Simulation summary

When Sn4GeS5 (I4) is calculated with SevenNet-l3i5 (machine-learned potential), the softest optical mode frequency at q = 0 (negative if unstable) is -71.41 cm⁻¹. When SnGe6Si (I-4) (+3% biaxial strain parallel to (001), zero out-of-plane strain) is calculated with GFN1-xTB (tight binding), the softest optical mode frequency at q = 0 (negative if unstable) is 67.57 cm⁻¹. When Al5NP4 (R3m) is calculated with GFN1-xTB (tight binding), the softest optical mode frequency at q = 0 (negative if unstable) is 63.44 cm⁻¹. We ran PET-OMat-S (machine-learned potential) on Be2GeSiP4 (I-4) and found that its softest optical mode frequency at q = 0 (negative if unstable) is 161.4 cm⁻¹, its mean phonon thermal conductivity κph at a temperature of 300 K is 69.17 W/mK, its lattice thermal conductivity κ⊥ (normal to c) at 300 K is 71.37 W/mK, its lattice thermal conductivity in the c direction at 300 K is 64.76 W/mK and its mean κ_lat of the monoisotopic crystal at T = 300 K is 76.77 W/mK. We ran DFT (PBEsol) on Na2SrPbCl6 (R3) and found that its softest optical mode frequency at q = 0 (negative if unstable) is 60.25 cm⁻¹, its mean high-frequency relative permittivity is 3.062, its zero-frequency electronic refractive index (directional average) is 1.750 and its refractive index difference ne − no is -0.012. We ran rVV10 on WMo2S5Te (P3m1) and found that its softest optical mode frequency at q = 0 (negative if unstable) is 21.49 cm⁻¹. When Cs3RbS2 (P-4m2) is calculated with DFT (PBEsol), the softest optical mode frequency at q = 0 (negative if unstable) is 39.08 cm⁻¹, the mean high-frequency relative permittivity is 3.559, the mean phonon thermal conductivity κph at a temperature of 300 K is 1.107 W/mK, the lattice thermal conductivity κ⊥ (normal to c) at 300 K is 1.125 W/mK, the lattice thermal conductivity in the c direction at 300 K is 1.069 W/mK and the mean κ_lat of the monoisotopic crystal at T = 300 K is 1.107 W/mK. When Sn2TiS2Se4 (P-3m1) ((0001) in-plane biaxial strain of +1.5%) is calculated with rVV10, the softest optical mode frequency at q = 0 (negative if unstable) is -150.9 cm⁻¹.